Computed values

r²SCANh gives CaSiAs2 (space group I-42d) an energy of formation of -0.71 eV/atom. r²SCAN+rVV10 predicts that Ag3RbTe2 (space group #2) has a density of 6.55 g/cm³ and a cohesive energy of 3.01 eV/atom. r²SCAN+rVV10 gives NaCaAu2Sb2 (space group P3m1) a density of 8.34 g/cm³, a cohesive energy of 3.40 eV/atom and a states at Fermi level of 0.30 per eV per atom. r²SCAN+D4 gives Al2BiTe2 (space group #164) an energy above competing phases of 28 meV/atom. PBEsol+SOC gives CNZr2 (space group #164) a density of states within about 0.2 eV of the Fermi level of 0.340 states/eV per atom and a mean Fermi velocity of 4.856 10⁵ m/s. r²SCAN+rVV10 predicts that calcium hydroxide (Ca(OH)2) (space group #164) has a density of 2.34 g/cm³, an energy above competing phases of -40 meV/atom and a cohesive energy of 4.57 eV/atom. Experimentally, it has a density of 2.23 g/cm³ (298 K) and a cohesive energy of 2097.9 kJ/mol (298.15 K, enthalpy of atomisation at 298 K). HSE06 hybrid DFT predicts that Ga4SSe5 (space group #1) has a calculated least direct gap of 2.18 eV. HSE06 hybrid DFT predicts that AlBeCuSe3 (space group #21) (ISPIN = 1) has a calculated band gap of 2.58 eV. r2SCAN meta-GGA predicts that Ni2S2Tl (space group #139) has a net moment of 0.00 μB/atom. r2SCAN meta-GGA predicts that SrPdPb (space group Pnma) has a volume of 26.1 Å³/atom. DFT (PBEsol) gives BNO4 (space group #82) a lowest optical phonon at the zone centre (negative if imaginary) of 304.9 cm⁻¹, a mean lattice thermal conductivity at 300 K of 73.91 W/(m K), a lattice thermal conductivity across the c axis at 300 K of 73.30 W/(m K), a lattice thermal conductivity along the c axis at 300 K of 75.14 W/(m K) and a mean lattice thermal conductivity at 300 K with a single isotope of each element of 74.53 W/(m K). DFT (PBE) predicts that AgKSe (space group #141) has a calculated band gap of 2.02 eV.